Compound & Symmetry & Theory & Result \\
\hline
LiPtLa$_2$In$_2$Mg$_2$ & P1 & MACE-MPA-0 (machine-learned potential) & cell volume (8 atoms) 192.4 Å³ \\
Al$_2$SbAs & P$\bar{4}$m2 & SevenNet-0 (machine-learned potential) & unit-cell volume 106.2 Å³; number of formula units Z 1 \\
Zr$_2$CN & R$\bar{3}$m & DFT (r2SCAN) & unit cell volume (hexagonal axes) 151.0 Å³; number of formula units Z 3 \\
antimony trioxide & P31c & hybrid DFT (HSE06) & cell volume V 343.9 Å³; number of formula units Z 4; volume per atom 17.20 Å³ \\
silver copper sulfide & Cmcm & DFT-PBE & volume of the unit cell 231.4 Å³; number of formula units Z 4; volume per atom 19.29 Å³ \\
RuNi$_3$Si$_8$ & Pm$\bar{3}$m & PET-OMat-S (machine-learned potential) & volume of the unit cell (Z = 1) 165.1 Å³ \\
RhYH$_3$ & Pm$\bar{3}$m & DFT-PBEsol & cell volume (Z = 1) 47.50 Å³ \\
PaScRa$_2$O$_6$ & Fm$\bar{3}$m & DFT (r2SCAN) & cell volume 644.4 Å³; number of atoms in the cell 40 \\